Simulation summary

## alpha-AgGaO2 [R-3m], holes
HSE06+SOC results
thermopower at 300 K for a doping level of 1e+18 cm⁻³: 694 μV/K
thermopower at 300 K for a doping level of 1e+19 cm⁻³: 496 μV/K
thermopower at 300 K for a doping level of 1e+20 cm⁻³: 301 μV/K
thermopower at 300 K for a doping level of 1e+21 cm⁻³: 126 μV/K

## Ba<sub>2</sub>Mg<sub>2</sub>Bi<sub>3</sub> [C2/m]
r²SCAN+rVV10 results
bulk-to-shear modulus ratio: 1.56
speed of sound (longitudinal): 3.16 km/s
transverse sound velocity: 1.86 km/s
average acoustic velocity: 2.06 km/s
Debye temp.: 186 K
κ<sub>min</sub>: 0.35 W/(m K)

## ZrAg<sub>2</sub>In<sub>4</sub> [P4/mmm]
PBEsol results
lowest optical phonon frequency at Γ (imaginary shown as negative): 60.16 cm⁻¹
phonon-limited in-plane resistivity ρ<sub>ab</sub> at 300 K: 13.78 μΩ-cm
c-axis resistivity due to electron-phonon scattering at 300 K: 26.25 μΩ-cm
λ<sub>ep</sub>: 0.346
electron mean free path (EMFP) at 300 K: 11.19 nm

## PtSe [P42/mmc]
r2SCAN results
V/N: 21.6 Å³/atom

## orthorhombic Cu<sub>2</sub>MnGeS<sub>4</sub>
r2SCAN results
barrier height for polarisation switching, upper bound: 184 meV per atom
upper bound on the polar well depth: 184 meV per atom
energy difference ΔE (non-polar reference minus polar structure): 184 meV per atom

## La<sub>3</sub>Ga<sub>5</sub>HfO<sub>14</sub> [P321], for T = 300 K
r2SCAN results
lattice heat conductivity: 1.4 W/(m K)
phonon thermal conductivity of the isotopically pure crystal: 1.4 W/(m K)
lattice thermal conductivity at a grain size of 100 nm: 1.3 W/(m K)
phononic thermal diffusivity: 0.58 mm²/s
constant-volume heat capacity: 2.40 MJ/(m³ K)
heat-capacity-weighted phonon–phonon linewidth in per cent of frequency: 3.6

## perovskite RbPdF<sub>3</sub>
r2SCAN results
bulk elastic modulus: 75 GPa

## ordered AlP<sub>0.6</sub>Sb<sub>0.4</sub> [I-4m2]
BEEF-vdW results
enthalpy of formation: -0.39 eV/atom

## Sc2PdCu [P4/mmm], (103) surface
r2SCAN results
surface energy per unit area: 1.51 J m-2

## rhombohedral As<sub>2</sub>Te<sub>3</sub>
r²SCAN+SOC results
remark: The undoped crystal's own electrons and holes change the coefficient by 10 μV/K or more up to 10¹⁸ per cm³ at 300 K, up to 10¹⁹ at 600 K and up to 10²⁰ at 900 K, and the second set's often at heavier doping and lower temperature too. Those values, of which some even have their sign reversed, hang on the gap, and on giving electrons and holes the same relaxation time. r2SCAN usually makes a gap too narrow. HSE06 gives these bands a gap of 0.38 eV
thermopower S (undoped, a direction, 300 K): -151 μV/K
thermopower S (undoped, a direction, 600 K): -94 μV/K
thermopower S (undoped, a direction, 900 K): -77 μV/K
Seebeck tensor component S<sub>cc</sub> at 300 K without doping: 103 μV/K
Seebeck tensor component S<sub>cc</sub> at 600 K without doping: 75 μV/K
Seebeck tensor component S<sub>cc</sub> at 900 K without doping: 26 μV/K

## Li<sub>7</sub>TaO<sub>6</sub> [R3]
r2SCAN results
V/N: 9.2 Å³/atom

## Zn<sub>2</sub>SnSiN<sub>4</sub> [Pc], (110) face
r2SCAN results
remark: may be polar
surface energy per unit area: 1.78 J m-2

## CaPd2Al2 [I4/mmm]
r2SCAN results
real dielectric function ε<sub>1</sub>(633 nm): -18
imaginary dielectric function ε<sub>2</sub>(633 nm): 7.8

## Na<sub>2</sub>MoO<sub>4</sub> [Fddd]
r2SCAN results
enthalpy of formation: -2.20 eV/atom
observed: Na2MoO4 (II): formation enthalpy = -368 kcal/mol, or -2.28 eV/atom

## Ba<sub>2</sub>Al<sub>3</sub>Si [Pmm2]
r2SCAN results
imaginary dielectric function ε<sub>2</sub> (interband only) at 0.5 eV: 7.8
imaginary dielectric function ε<sub>2</sub> (interband only) at 0.75 eV: 8.1
imaginary dielectric function ε<sub>2</sub> (interband only) at 1 eV: 10
imaginary dielectric function ε<sub>2</sub> (interband only) at 1.25 eV: 13
imaginary dielectric function ε<sub>2</sub> (interband only) at 1.5 eV: 12
imaginary dielectric function ε<sub>2</sub> (interband only) at 2 eV: 13

## MnF6 [P-1]
HSE06 results
computed VBM–CBM gap: 1.97 eV

## SrCaCu2 [R3m]
r²SCAN+rVV10 results
mean atoms-in-molecules (AIM) basin volume for Sr: 29.1 Å³
mean atoms-in-molecules (AIM) basin volume for Ca: 30.9 Å³
mean atoms-in-molecules (AIM) basin volume for Cu: 26.6 Å³

## Ta<sub>3</sub>B<sub>2</sub>(100) [P4/mbm] on top of TbVO<sub>4</sub>(110) [I4<sub>1</sub>/amd]
r²SCAN+rVV10 results
shortest nearest-neighbor distance across the interface: 1.96 Å
interface dipole: -0.47 eV

## Y<sub>4</sub>Pt<sub>3</sub>Cu [Pmm2]
r2SCAN results
bulk elastic modulus: 99 GPa

## CaVNiAs<sub>2</sub> [I-4m2]
r2SCAN results
lowest optical phonon frequency at Γ (imaginary shown as negative): 110.8 cm⁻¹

## GeSb2Te4 [R3m], interstitial H
DD-RSH-CAM results
trap level E<sub>t</sub> − E<sub>v</sub> (+/0): 0.34 eV
trap depth E<sub>c</sub> − E<sub>t</sub> (+/0): 0.00 eV

## RbNaYCl<sub>5</sub> [C2/c]
r²SCAN+rVV10 results
V/N: 30.9 Å³/atom

## HfTiNS [R3m]
MACE-MPA-0 (machine-learned potential) results
lowest optical phonon frequency at Γ (imaginary shown as negative): 116.7 cm⁻¹

## Ba<sub>2</sub>LaCu<sub>4</sub>O<sub>8</sub> [Cmmm]
HSE06 results
max. abs. magnetic moment per Cu atom (within atomic spheres): 0.69 Bohr magnetons

## InGa2AlP4 [P3m1]
PET-OMat-S+D3(BJ) (machine-learned potential) results
enthalpy of formation: -0.36 eV/atom

## Bi<sub>3</sub>InTe<sub>4</sub> [I4/mmm]
r²SCAN+rVV10 results
width of the photon-energy range with hyperbolic dispersion: 0.00 eV
average interband contribution to Im(ε) in the 800–2500 nm range: 47

## NiGeSb [R-3m], at the lattice parameters of NiSnSb
SCAN results
electronic density of states near the Fermi level (within about 0.2 eV): 0.577 states/eV per atom

## Ti3B2S2 [P-6m2]
r2SCAN results
density ρ: 4.55 g/cm³
decomposition energy ΔE<sub>d</sub> (compound minus competing phases): 31 meV per atom
cohesive energy: 5.99 eV/atom
total density of states (TDOS) at E<sub>F</sub>: 0.16 per eV per atom

## C<sub>30</sub>H<sub>28</sub>N<sub>2</sub>S<sub>16</sub> [P-1]
r²SCAN+rVV10 results
V/N: 12.1 Å³/atom

## Sb<sub>3</sub>O<sub>3</sub>(BO<sub>3</sub>) [P-1]
HSE06 results
computed direct gap E<sub>g</sub>^dir: 4.68 eV
computed band gap with SOC: 4.55 eV
density ρ: 3.74 g/cm³
decomposition energy ΔE<sub>d</sub> (compound minus competing phases): 9 meV per atom

## LaRhNiP<sub>2</sub> [Cmme]
PBEsol+DMFT results
long-time d-shell moment in the paramagnet (maximum over sites): 0.125 Bohr magnetons
largest unscreened (instantaneous) d-shell local moment: 1.233 Bohr magnetons

## Sc<sub>2</sub>RuIr<sub>3</sub>Si<sub>4</sub> [P-4m2]
r2SCAN results
elastic stiffness C11: 263 GPa
elastic stiffness C12: 159 GPa
elastic stiffness C13: 162 GPa
elastic stiffness C33: 270 GPa
elastic stiffness C44: 27.6 GPa
elastic stiffness C66: 59.5 GPa